Calculated properties

1. Ag$_{2}$TeSe (space group Cm, #8): r2SCAN+rVV10 unscreened plasma energy of the conduction electrons 2.12 eV, lowest principal unscreened plasma frequency 1.54 eV, lowest plasmon frequency 11.57 eV, total solar absorptance of an opaque surface 68 %, visible light transmission (VLT) through a 10 nm film 43 %, spectral extent of optical hyperbolicity 0.00 eV
2. RbReO4 (space group I41/a), (101) surface, ending in O over O, Re and O, from the bulk band edges: DFT-r2SCAN E$_{vac}$ − E$_{CBM}$ 4.31 eV